Calculated properties

Sc5Rh4Zn (P4/mmm)
functional: r2SCAN
reflectance at a wavelength of 450 nm: 33 %
reflectance at a wavelength of 550 nm: 46 %
reflectance at a wavelength of 633 nm: 57 %
reflectance at a wavelength of 650 nm: 58 %

Ca<sub>3</sub>InBi<sub>2</sub>N (Immm, No. 71)
functional: r2SCAN+rVV10
reflectance at a wavelength of 450 nm: 49 %
reflectance at a wavelength of 550 nm: 40 %
reflectance at a wavelength of 633 nm: 35 %
reflectance at a wavelength of 650 nm: 35 %

Hf<sub>2</sub>PdGe<sub>2</sub> (C2/m, No. 12)
functional: r2SCAN
reflectance at a wavelength of 450 nm: 45 %
reflectance at a wavelength of 550 nm: 51 %
reflectance at a wavelength of 633 nm: 51 %
reflectance at a wavelength of 650 nm: 51 %

La<sub>4</sub>Mg<sub>3</sub>In (R-3m, No. 166)
functional: r2SCAN
reflectance at a wavelength of 450 nm: 59 %
reflectance at a wavelength of 550 nm: 58 %
reflectance at a wavelength of 633 nm: 58 %
reflectance at a wavelength of 650 nm: 59 %

Ba<sub>3</sub>ZnSi<sub>3</sub> (Imm2, No. 44)
functional: r2SCAN
reflectance at a wavelength of 450 nm: 40 %
reflectance at a wavelength of 550 nm: 39 %
reflectance at a wavelength of 633 nm: 37 %
reflectance at a wavelength of 650 nm: 38 %